We ran r2SCAN on CaLaRu2Sn2 in P4mm and found that its mean Bader basin volume (Ca) is 15.4 Å³, its mean Bader basin volume (La) is 25.3 Å³, its mean Bader basin volume (Ru) is 21.6 Å³ and its mean Bader basin volume (Sn) is 31.7 Å³.
We ran r2SCAN on trigonal YCrPoO6 in P-31c and found that its nearest neighbours (Cr–O) is 1.95 Å, its nearest neighbours (Po–O) is 2.08 Å and its nearest neighbours (Y–O) is 2.30 Å.
When CdGeO3 perovskite in Pnma (at 600 K) is calculated with r2SCAN, the median free path (heat carriers) is 22 nm, the median speed (heat carriers) is 3.3 km/s and the median lifetime (heat carriers) is 5.3 ps.
When a slab cut parallel to the (10-10) plane of Mg2Ir3Sb (about 8 Å thick (on the ordered crystal's own axes)) is calculated with HSEsol, the work function is 4.26 eV.
We ran BEEF-vdW on cubic BaSrHgPb in F-43m (remark: without LO-TO splitting) and found that its highest zone-center phonon is 90 cm-1.
We ran r2SCAN on orthorhombic ZrTiCo11 in Imm2 and found that its magnetic moment is 1.36 μB/atom.
We ran r2SCAN+U on monoclinic Zn2CrSbO6 in P21/m and found that its elastic constant (C11) is 334 GPa, its elastic constant (C12) is 118 GPa, its elastic constant (C13) is 147 GPa, its elastic constant (C22) is 343 GPa, its elastic constant (C23) is 125 GPa and its elastic constant (C33) is 364 GPa.
We ran r2SCAN+U on monoclinic Mn3O2F4 in C2/m and found that its electron mass (along c) is 1.3 m_e.
We ran HSE06 on defect chalcopyrite CdAl2Te4 and found that its computed least direct gap is 2.58 eV.
When tetragonal LaIrCN in P4/nmm is calculated with r2SCAN, the colour CIELAB (L*) is 64, the colour CIELAB (a*) is -1, the colour CIELAB (b*) is -10 and the colour CIELAB (C*) is 10.
When orthorhombic Cs2Pb2ICl5 in Amm2 is calculated with r2SCAN+rVV10, the energy above hull is 32 meV/atom, the cohesive energy is 3.28 eV/atom, the density is 4.38 g/cm³ and the formation energy with spin-orbit coupling is -1.640 eV/atom.
When monoclinic YBiO4 in C2/c is calculated with r2SCAN, the rms displacement along one axis at 298 K (Y) is 0.067 Å, the rms displacement along one axis at 298 K (Bi) is 0.064 Å and the rms displacement along one axis at 298 K (O) is 0.084 Å.
When monoclinic Pd3Au8 in C2/m is calculated with r2SCAN, the mean Bader charge (Pd) is 0.09 e and the mean Bader charge (Au) is -0.03 e.
We ran HSE06 + spin-orbit coupling on orthorhombic PtSnTe in Pca21 and found that its undoped conductivity over relaxation time (300 K) is 0.073 ×10¹⁸ per Ω m s, its undoped conductivity over relaxation time (600 K) is 1.2 ×10¹⁸ per Ω m s and its undoped conductivity over relaxation time (900 K) is 3.8 ×10¹⁸ per Ω m s.
When MgCd2As2 in I41/acd (temperature: 300) is calculated with r2SCAN+rVV10, the lattice thermal conductivity in its best direction at 300 K by the Boltzmann equation in r2SCAN is 0.83 W/(m K), the mean lattice thermal conductivity with one isotope of each element at 300 K by the Boltzmann equation in r2SCAN is 0.83 W/(m K), the share of the heat-carrying phonons' scattering that is by four-phonon collisions at 300 K by the Boltzmann equation in r2SCAN is 13.4 %, the free path beyond which half of the heat is carried at 300 K by the Boltzmann equation in r2SCAN is 66.2 nm, the lattice thermal conductivity along a at 300 K by the Boltzmann equation in r2SCAN is 0.83 W/(m K) and the lattice thermal conductivity along b at 300 K by the Boltzmann equation in r2SCAN is 0.83 W/(m K).
We ran r2SCAN on orthorhombic CaIrSn2 in Cmcm and found that its rms displacement at 298 K (Sn, a) is 0.078 Å, its rms displacement at 298 K (Sn, b) is 0.089 Å and its rms displacement at 298 K (Sn, c) is 0.075 Å.
We ran r2SCAN+U on orthorhombic Li3FeF6 and found that its site moments (Fe) is 4.08 μB.
We ran r2SCAN+rVV10 on rhombohedral K4PaNp3S8 in R-3m and found that its site moments (Pa) is 1.09 μB and its site moments (Np) is 3.69 μB.
We ran r2SCAN on orthorhombic K2TlBO3 in Pmmn and found that its energy above hull is 42 meV/atom, its cohesive energy is 4.50 eV/atom, its density is 4.63 g/cm³ and its formation energy with spin-orbit coupling is -1.841 eV/atom.
We ran r2SCAN+rVV10 on trigonal Mn2RhTe6 in P-31m and found that its exfoliation energy is 24.5 meV/Å², its exfoliation energy is 110 meV/atom, its exfoliation energy without relaxing the layer is 32.7 meV/Å², its layer states at Fermi level is 0.19 per eV per atom and its layer work function is 4.98 eV.
We ran r2SCAN on tetragonal Ti2NiPdCu2Al2 in P-4m2 and found that its permittivity at 633 nm (ε1) is 3.7 and its permittivity at 633 nm (ε2) is 15.
When tetragonal CaMoO4(001) covered by normal spinel MgIn2S4(100) is calculated with r2SCAN+rVV10, the work of separation is 0.621 J/m², the shortest distance across is 2.29 Å and the interface dipole is 0.443 eV.
When the (100) surface of CsCl-type MgPd in Pm-3m (ending in half a plane of Pd over Mg) is calculated with r2SCAN, the work function is 4.09 eV.
When a (111) slab of C15b YMgNi4 (top layer half a layer of Mg, then 3 Ni) is calculated with r2SCAN, the work function is 3.70 eV.